Calculated properties

| Compound | Space group | Method | Remark | Result |
|---|---|---|---|---|
| SnCuInS3 | Ama2, orthorhombic | MACE-MPA-0 (machine-learned potential) | - | unit-cell volume (24 atoms) 514.3 Å³; volume per atom 21.43 Å³ |
| Pb2InN | Cmcm | DFT (PBE) | - | unit-cell volume (Z = 4) 386.4 Å³; volume per atom 24.15 Å³ |
| cesium bismuth bromide | R3m, rhombohedral | r2SCAN+rVV10 | - | unit-cell volume (hexagonal axes) 1555 Å³; number of formula units Z 3 |
| Al3In3Sb2As4 | P3m1, trigonal | DFT (PBEsol) | - | unit-cell volume (Z = 1) 331.6 Å³ |
| Ga16FeOs6Zr6 | Fm-3m, cubic | DFT (PBE) | - | unit-cell volume (116 atoms) 1917 Å³ |
| SnCdCuAgSe4 | I-4, tetragonal | r2SCAN meta-GGA | - | unit-cell volume 419.9 Å³; number of atoms in the cell 16 |
| VMn2Al | Fm-3m | r2SCAN meta-GGA | doubtful | unit-cell volume 221.8 Å³; number of formula units Z 4 |
| bismuth selenochloride | P21/m, monoclinic | r2SCAN+D3(BJ) | - | unit-cell volume (6 atoms) 179.8 Å³ |
| CuU8Sb8Te7 | I4mm, tetragonal | r2SCAN+rVV10 | - | unit-cell volume 1369 Å³; number of formula units Z 2 |
| CuLiNaOF2 | P21/c, monoclinic | r2SCAN meta-GGA | - | unit-cell volume (72 atoms) 758.2 Å³ |
| CdPbSeTe | R3m, rhombohedral | PET-OMAD-S (machine-learned potential) | - | unit-cell volume (hexagonal axes, Z = 3) 330.1 Å³; volume per atom 27.51 Å³ |
| GaCo2Mn2Ge | Pmc21, orthorhombic | r2SCAN meta-GGA | - | unit-cell volume 152.4 Å³; number of atoms in the cell 12 |
| BeLiAs | P4/nmm, tetragonal | vdW-DF-C09 | doubtful: the cell isn't fully relaxed | unit-cell volume (6 atoms) 86.59 Å³ |
| Ta3Zr5N11 | Cm, monoclinic | r2SCAN meta-GGA | - | unit-cell volume (Z = 2) 540.7 Å³; volume per atom 14.23 Å³ |
| lanthanum aluminum germanide | I41md, tetragonal | DFT (PBEsol) | - | unit-cell volume (Z = 4) 273.7 Å³ |
| Al3Pt2Ta | P4/mmm, tetragonal | PET-OMat-S (machine-learned potential) | - | unit-cell volume 92.39 Å³; number of formula units Z 1 |